{"compound": "double perovskite Sr2AlNbO6", "system": "niobium vacancy", "method": "HSE06 hybrid DFT", "(1−/5−) level relative to the valence band maximum [eV]": 1.85, "(1−/5−) level's depth below the conduction band minimum [eV]": 2.66}